With SevenNet-l3i5 (machine-learned potential), we obtain for NOFCl2 (P21/c) (remark: doubtful: it includes the strain energy of another functional's geometry) an E_f of 0.00 eV atom⁻¹.

With r2SCAN, we obtain for Nd3Si2S8I (C2/c) an E_f of -1.69 eV atom⁻¹.

With r2SCAN+rVV10, we obtain for UKOS2 (P21/m) an E_f of -2.12 eV atom⁻¹.

With MS-B86bl, we obtain for Pd2Pt2WMo (Pmm2) (2 + 2 superlattice) (remark: doubtful: it includes the strain energy of another functional's geometry) an E_f of -0.29 eV atom⁻¹.

With r2SCAN, we obtain for Zr2Sc6La (P-6m2) an E_f of 0.08 eV atom⁻¹.

With r2SCAN+U, we obtain for Cr3RbO5 (C2/m) an E_f of -2.26 eV atom⁻¹.

Calculations on La4Pd2O (I4/mmm) with r2SCAN yield an E_f of -1.29 eV atom⁻¹.

With PBEsol, we obtain for MoZrSiGe (Pmm2) an E_f of -0.35 eV atom⁻¹.

Calculations on Co4ZrHfB4 (P4/mmm) with r2SCAN yield an E_f of -0.62 eV atom⁻¹.

Calculations on Nb2SnC MAX phase (P63/mmc) with B3LYP yield an E_f of -0.40 eV atom⁻¹.

Calculations on AlZnMg (Pnma) with r2SCAN yield an E_f of -0.09 eV atom⁻¹.

Calculations on V(AsO4)F (P2/c) with r2SCAN+U+rVV10 yield an E_f of -1.99 eV atom⁻¹.